Calculated properties

We ran r²SCAN+rVV10 on Ho2YbSe4 in Pnma and found that its average Bader charge of Ho is 1.87 e, its average Bader charge of Yb is 1.56 e and its average Bader charge of Se is -1.33 e. We ran DFT (r2SCAN) on monoclinic Ga4Pt2Y3 in C2/m and found that its cell volume per atom is 20 Å³/atom. When ilmenite sodium bismuthate in R-3 is calculated with DFT (r2SCAN), the elastic stiffness C15 is 3.0 GPa. We ran DFT (r2SCAN) on orthorhombic MgP2 in Cmce and found that its energy offset between the first and second valence bands is 0.06 eV. When monoclinic In7Au4La3 in C2/m is calculated with DFT (r2SCAN), the La 5d PDOS at E_F (states/eV/La atom) is 0.63, the La 4f PDOS at E_F (states/eV/La atom) is 0.086, the Au 5d PDOS at E_F (states/eV/Au atom) is 0.071, the In 5s PDOS at E_F (states/eV/In atom) is 0.050 and the In 5p PDOS at E_F (states/eV/In atom) is 0.28. When tetragonal AgIr4Ta3 in P4/mmm is calculated with DFT-PBEsol, the N(E) within ~0.2 eV of E_F is 0.886 states/eV per atom. When ScMg3Co8 in P3m1 is calculated with DFT (r2SCAN) (remark: metallic, and in good metals electrons carry most of the heat), the ratio of bulk to shear moduli (K/G) is 2.63, the v_l is 5.65 km/s, the transverse acoustic velocity is 2.84 km/s, the average sound speed v_avg is 3.18 km/s, the Debye characteristic temperature is 400 K and the minimum lattice thermal conductivity is 1.1 W/mK. We ran hybrid DFT (HSE06) on monoclinic In2BiLaSe4 in P2/m and found that its calculated electronic band gap is 0.3 eV. We ran DFT (r2SCAN) on monoclinic Cm(SO4)Cl in P2_1/c and found that its net magnetic moment is 0.00 μB per formula unit. We ran DFT (r2SCAN) on CaAu4Cd2 in I4/mmm and found that its compression modulus is 95 GPa. When orthorhombic InPd3Mn2 in Cmmm is calculated with DFT (r2SCAN), the Mn 3d PDOS at E_F (states/eV/Mn atom) is 0.19, the Pd 4d PDOS at E_F (states/eV/Pd atom) is 0.14, the In 5s PDOS at E_F (states/eV/In atom) is 0.074 and the In 5p PDOS at E_F (states/eV/In atom) is 0.39. We ran RS-DDH on the point defect Te_Cl (site 2 of 3) in triclinic TiN3Cl3 in P-1 (substitution level 1/12) and found that its calculated largest eigenvalue gap in the neighborhood of the Fermi level is 2.344 eV, its calculated energy separation between the highest filled and lowest empty states is 2.344 eV, its total spin moment m_s of the cell is 1 μB and its maximum atom-resolved spin moment is 0.662 μB. We ran DFT (r2SCAN) on rhombohedral Ga5NP3As in R3m and found that its lowest zone-center optical phonon frequency (negative if imaginary) is 53.99 cm-1. We ran DFT (r2SCAN) on monoclinic TaHf2Ca3N6 in C2/m and found that its compression modulus is 192 GPa. When monoclinic ZnPtRh in Pm is calculated with DFT (r2SCAN), the DOS at E_F is 0.61 per eV per atom. When I4/mmm TiAl3(001) on R-3m KSmS2(10-14) is calculated with r²SCAN+rVV10 (remark: this method failed a lab check: work of separation), the work of separation is 0.971 J/m².